Crystal, Space group, Case, Functional, Theoretical absolute deviation of the G₀W₀ quasiparticle gap from 2.3 eV [eV]
Na2MgZnP2, Ibam, start: r²SCAN, derived from G₀W₀@r²SCAN, 0.24